CdSbP (C2); HSE06; volume of the unit cell: 323.1 Å³; number of formula units Z: 4
tetragonal indium monotelluride (I4/mcm); PBEsol; volume of the unit cell: 488.7 Å³; number of atoms in the cell: 16
BaMg₄Ga₂Al (P4/mmm); HSE06; volume of the unit cell: 202.0 Å³; number of formula units Z: 1; volume per atom: 25.24 Å³
Ag₂ZnTiTe₄ (I4̄); HSE06; volume of the unit cell: 497.7 Å³; number of atoms in the cell: 16; volume per atom: 31.11 Å³